Hg3GeO4 (P1) was studied in r2SCAN, where its conventional cell volume equals 147.0 Å³, its number of atoms in the cell equals 8 and its volume per atom equals 18.38 Å³. Within PET-OMat-S (machine-learned potential), CaLaRhPd (C2) is found to have a cell volume V (Z = 2) of 191.0 Å³. Mn2Co2NiIrGa2 (P-4m2) was studied in r2SCAN, where its unit cell volume equals 98.80 Å³ and its number of formula units Z equals 1. AlB2InP4 (No. 121) was studied in MACE-MPA-0 (machine-learned potential), where its conventional cell volume equals 269.0 Å³, its number of formula units Z equals 2 and its volume per atom equals 16.81 Å³. In5Sn3 (No. 123) was studied in r2SCAN, where its unit cell volume (8 atoms) equals 213.4 Å³. Na2Sn2O5 (Cmcm) was studied in r2SCAN, where its unit cell volume (Z = 4) equals 445.0 Å³. AlCuHfZr (No. 216) was studied in PBE, where its unit cell volume equals 294.3 Å³, its number of formula units Z equals 4 and its volume per atom equals 18.39 Å³. Within r2SCAN, SmAu4Al8 (I4/mmm) is found to have a unit-cell volume (Z = 2) of 453.2 Å³. ScO2 (C2/m) was studied in LDA, where its volume of the conventional unit cell (12 atoms) equals 121.6 Å³ and its volume per atom equals 10.13 Å³. Within PBEsol, GaScIn2N4 (Cmmm) is found to have a unit-cell volume (16 atoms) of 183.8 Å³ and a volume per atom of 11.49 Å³. NaVSi2O6 (C2/c) was studied in revPBE+D3, where its cell volume V equals 426.4 Å³ and its number of formula units Z equals 4. Within AM05, WC-type MoP is found to have a cell volume of 28.03 Å³, a number of formula units Z of 1 and a volume per atom of 14.01 Å³. Within r2SCAN, Al2O4Sr (No. 40) is found to have a conventional cell volume of 386.4 Å³, a number of atoms in the cell of 28 and a volume per atom of 13.80 Å³. Cd2SSe2TeZn2 (No. 8) was studied in PBEsol, where its unit cell volume equals 406.9 Å³ and its number of formula units Z equals 2. LiNO5W3 (No. 36) was studied in r2SCAN+U, where its unit cell volume equals 454.4 Å³ and its number of atoms in the cell equals 40. Ag8CuNi (No. 65) was studied in MACE-MPA-0 (machine-learned potential), where its unit cell volume (20 atoms) equals 334.0 Å³. Eu2HgTl (No. 225) was studied in r2SCAN+rVV10, where its unit cell volume (Z = 4) equals 465.3 Å³. Within BLYP, NiSi (No. 59) is found to have a unit cell volume (Z = 2) of 50.05 Å³. Within LDA, Ni3Ti (No. 69) is found to have a unit cell volume (16 atoms) of 175.4 Å³. L12 Al3Sc was studied in r2SCAN, at 300 K with vibrations, where its volume of the conventional unit cell equals 69.16 Å³ and its number of atoms in the cell equals 4. Within SevenNet-l3i5 (machine-learned potential), HfO6PbSrTi (No. 82) is found to have a volume of the conventional unit cell of 263.8 Å³ and a number of formula units Z of 2. Ba2NO3Ta (No. 71) was studied in r2SCAN+rVV10, where its unit cell volume equals 224.6 Å³ and its number of atoms in the cell equals 14. BaO12Sm2Ti4 (No. 6) was studied in r2SCAN, where its cell volume equals 2088 Å³ and its number of atoms in the cell equals 171. Within LDA, wurtzite CdTe (P63mc) is found to have a volume of the conventional unit cell of 134.3 Å³ and a number of formula units Z of 2.